ZnInAsS [R3m] by AMSET without the carriers' screening of phonons (r2SCAN's bands fitted to HSE06's, with spin-orbit coupling) → Fröhlich scattering fraction for holes in the impurity-free crystal at 600 K 92 %, p-type power factor anisotropy at 600 K (AMSET, best-axis peak over worst-axis value at the same doping) 26.9, maximum p-type power factor along the best axis at 600 K from AMSET 14.4 μW/(cm K²), AMSET electrical conductivity at 600 K for a hole concentration of 10¹⁹ cm⁻³ 51 S/cm, hole mobility at p = 10¹⁹ cm⁻³ and 600 K (AMSET) 32 cm²/Vs
Li2MgGeTe4 [I-4] by AMSET without the carriers' screening of phonons (r2SCAN's bands fitted to HSE06's, with spin-orbit coupling) → Fröhlich scattering fraction for holes in the impurity-free crystal at 600 K 92 %, p-type power factor anisotropy at 600 K (AMSET, best-axis peak over worst-axis value at the same doping) 1.1, maximum p-type power factor along the best axis at 600 K from AMSET 9.9 μW/(cm K²), AMSET electrical conductivity at 600 K for a hole concentration of 10¹⁹ cm⁻³ 20 S/cm, hole mobility at p = 10¹⁹ cm⁻³ and 600 K (AMSET) 13 cm²/Vs